Formula  Symmetry  Theory  Result
Cs4RbKSb2  P-62m, No. 189  PBEsol  unit cell volume 1192 Å³; number of formula units Z 3
Ca3AuSn3Ge2  P-62m, No. 189  PET-OMAD-S (machine-learned potential)  volume of the unit cell 214.9 Å³; number of formula units Z 1
Pb2Si3Ge5  C2, No. 5  PET-OMat-S (machine-learned potential)  unit-cell volume 514.5 Å³; number of formula units Z 2
SrMg6Al2  P4/mmm  r²SCAN  unit cell volume (9 atoms) 218.1 Å³
Nb3VMo2Al2  C2  PET-OMAD-S (machine-learned potential)  cell volume V 250.9 Å³; number of atoms in the cell 16
Ni2Sn  P4/nmm, No. 129  r²SCAN  unit cell volume (6 atoms) 85.14 Å³
Hf6ZrTiRh4  I4mm, No. 107  optB88-vdW  volume of the conventional unit cell 440.0 Å³; number of formula units Z 2
Ba3As2  P-3m1  r2SCAN0  unit cell volume (5 atoms) 190.5 Å³; volume per atom 38.09 Å³
Sc2Hf2O7  C2/m, No. 12  HSE06  volume of the unit cell (Z = 2) 320.0 Å³; volume per atom 14.55 Å³
cubic PbTiO3  Pm-3m, No. 221  LDA  cell volume 59.08 Å³; number of formula units Z 1
CsNaSiAs2  Fddd  r²SCAN  unit cell volume 2403 Å³; number of atoms in the cell 80
Rb3Bi2Cl9  P321, No. 150  r2SCAN+rVV10  volume of the conventional unit cell 450.5 Å³; number of atoms in the cell 14; volume per atom 32.18 Å³
Nb8Cu  Fmmm, No. 69  PET-OMat-S (machine-learned potential)  unit-cell volume 639.4 Å³; number of atoms in the cell 36; volume per atom 17.76 Å³
Sr8SnBi5  I-4  r2SCAN+rVV10  unit cell volume 1036 Å³; number of formula units Z 2
TiAl3  P4/mmm  PET-OMat-S (machine-learned potential)  cell volume V 65.98 Å³; number of atoms in the cell 4
MgY2NiAg  Cmmm, No. 65  PET-OMat-S (machine-learned potential)  conventional cell volume 449.6 Å³; number of atoms in the cell 20
NaCo2TlO4  C2/m, No. 12  PBE+U  volume of the unit cell 372.2 Å³; number of atoms in the cell 32
Ta4Pt  I4/m, No. 87  r²SCAN  unit-cell volume 173.7 Å³; number of formula units Z 2; volume per atom 17.37 Å³
Nb2MoAs6  C222, No. 21  PBEsol  volume of the conventional unit cell 297.3 Å³; number of formula units Z 2; volume per atom 16.51 Å³
Ta5Se8  P63/mmc, No. 194  r2SCAN+rVV10  unit cell volume (Z = 2) 537.7 Å³; volume per atom 20.68 Å³
Ca4La2AlInO2  I4/mmm  vdW-DF-C09  unit cell volume 465.6 Å³; number of formula units Z 2
Mg2Zn2S3Se  P3m1, No. 156  PBEsol  volume of the conventional unit cell 173.5 Å³; number of formula units Z 1; volume per atom 21.69 Å³
zinc-blende MnSe  F-43m  r2SCAN+rVV10  volume of the conventional unit cell (Z = 4) 196.1 Å³
SrCdAlF7  Pnma, No. 62  r²SCAN  unit cell volume 537.2 Å³; number of formula units Z 4